Simulation summary

* rhombohedral Mg₃Al₂O₆ [R3m]: rigid-ion Morse (force field) unit cell volume (hexagonal axes, Z = 3) 345.6 Å³
* NbPt3 [Fmmm]: HISS unit cell volume 245.1 Å³, number of formula units Z 4
* Ca3AgAl3Ge2 [P-62m]: r²SCAN+rVV10 unit cell volume 186.8 Å³, number of atoms in the cell 9
* monoclinic PdNi₃Sn₂Si₂ [Pm]: PET-OMAD-S (machine-learned potential) unit cell volume 120.2 Å³, number of formula units Z 1
* triclinic Mg₂Sb₃(BF₄)₄F₉ [P1]: r²SCAN+rVV10 unit cell volume (Z = 1) 428.7 Å³
* L12 NbRh₃: DFT-r2SCAN unit cell volume (Z = 1) 57.79 Å³, volume per atom 14.45 Å³
* tetragonal SnS₂ [I4̄2d]: DFT-r2SCAN unit cell volume 347.4 Å³, number of atoms in the cell 12, volume per atom 28.95 Å³
* tetragonal LuAuO [P4/nmm]: optB86b-vdW unit cell volume (Z = 2) 100.3 Å³, volume per atom 16.72 Å³
* hexagonal Ca₂Cu₃Al [P6₃/mmc]: HSEsol unit cell volume 218.3 Å³, number of atoms in the cell 12, volume per atom 18.20 Å³
* tetragonal Pb₂VO₄ [I4/mmm]: DFT-PBEsol unit cell volume (14 atoms) 186.3 Å³
* beta-FeMoO4 [C2/m]: r²SCAN+U unit cell volume (Z = 8) 661.9 Å³
* trigonal TaSiC₂ [P3m1]: DFT-PBEsol unit cell volume (8 atoms) 97.36 Å³
* CdAs2 [I4122]: MS2 unit cell volume (12 atoms) 299.1 Å³, volume per atom 24.93 Å³
* hexagonal Ni₂SnSb [P6̄m2]: DFT-r2SCAN unit cell volume 67.96 Å³, number of formula units Z 1, volume per atom 16.99 Å³
* NaPb7S8 [P4/mmm]: DFT-r2SCAN unit cell volume (16 atoms) 411.7 Å³, volume per atom 25.73 Å³
* V3Mn2Fe [Cmmm]: DFT-r2SCAN unit cell volume (24 atoms) 319.2 Å³, volume per atom 13.30 Å³
* YAgTeS [Cmm2]: DFT-PBEsol unit cell volume 385.5 Å³, number of atoms in the cell 16
* Y3Pd2 [R-3]: DFT-r2SCAN unit cell volume (hexagonal axes, Z = 9) 1104 Å³
* rhombohedral GeSiCSn [R3m]: DFT (LDA) unit cell volume (hexagonal axes, Z = 3) 212.5 Å³, volume per atom 17.70 Å³
* tetragonal TiZn [P4/mmm]: DFT (LDA) unit cell volume (2 atoms) 28.58 Å³
* trigonal ordered CdSe₀.₇₅Te₀.₂₅ [P3m1]: DFT-PBEsol unit cell volume (8 atoms) 236.7 Å³, volume per atom 29.58 Å³
* Pb4SSe3 [C2/m]: GFN1-xTB (tight binding) unit cell volume 403.6 Å³, number of formula units Z 2
* Cd2ZnSeTe2 [P3m1]: DFT-r2SCAN unit cell volume (6 atoms) 183.7 Å³, volume per atom 30.62 Å³
* tetragonal Sc₄Pd₄Cu₄Ga₂AlIn [I4̄2m]: DFT-PBEsol unit cell volume 494.8 Å³, number of formula units Z 2
* HgMoO4 [C2/c]: DFT-r2SCAN unit cell volume 331.0 Å³, number of formula units Z 4
* rhombohedral CoCu₂Al [R3m]: DFT-PBE unit cell volume (hexagonal axes, Z = 3) 148.5 Å³
* cubic Sr₂HfZrO₆ [Fm3̄m]: r²SCANh unit cell volume 561.6 Å³, number of formula units Z 4
* trigonal GaB₂Sb₃ [P3m1]: PET-OMAD-S (machine-learned potential) unit cell volume (6 atoms) 125.6 Å³
* VCu [Pmma]: DFT-PBEsol unit cell volume (4 atoms) 48.23 Å³
* orthorhombic V₂WGe₆ [C222]: PET-OMAD-S (machine-learned potential) unit cell volume 260.0 Å³, number of formula units Z 2
* hexagonal AgAl [P6̄m2]: PET-MAD-S 1.6 (machine-learned potential) unit cell volume (Z = 1) 33.10 Å³
* orthorhombic WPt₂Co [Cmcm]: EAM (force field) unit cell volume 234.3 Å³, number of atoms in the cell 16